Simulation summary

When trigonal RbFeMo2O8 (space group P-3m1) is calculated with r2SCAN+rVV10 (remark: with HSE06's ε∞), the highest phonon at Γ with LO-TO splitting is 979 cm⁻¹.